Simulation summary

1. antimony selenide bromide in No. 164: r²SCAN+D4 interlayer slip barrier per unit area 0.97 meV Å⁻², interlayer sliding barrier (at the harder gap if there are two) 1.79 meV Å⁻²
2. Ti₂CBr₂ in No. 166: r²SCAN+rVV10 interlayer slip barrier per unit area 1.37 meV Å⁻², interlayer sliding barrier (at the harder gap if there are two) 1.37 meV Å⁻²
3. Al₂TiSe₄ in No. 164: r²SCAN+rVV10 interlayer slip barrier per unit area 1.38 meV Å⁻², interlayer sliding barrier (at the harder gap if there are two) 1.38 meV Å⁻²
4. VSeS in No. 160: r²SCAN+rVV10 interlayer slip barrier per unit area 2.00 meV Å⁻², interlayer sliding barrier (at the harder gap if there are two) 2.00 meV Å⁻²
5. germanium(II) sulfide in No. 63: r²SCAN+D4 interlayer slip barrier per unit area 4.58 meV Å⁻²
6. Hf₃Te₂ in No. 139: r²SCAN+D4 interlayer slip barrier per unit area 5.32 meV Å⁻², interlayer sliding barrier (at the harder gap if there are two) 5.32 meV Å⁻²
7. Ca₈SnN₂ in No. 71: optB86b-vdW interlayer slip barrier per unit area 9.91 meV Å⁻², interlayer sliding barrier (at the harder gap if there are two) 9.91 meV Å⁻²
8. TmGaS3 in Ama2: r²SCAN+rVV10 interlayer slip barrier per unit area 2.77 meV Å⁻², interlayer sliding barrier (at the harder gap if there are two) 2.77 meV Å⁻²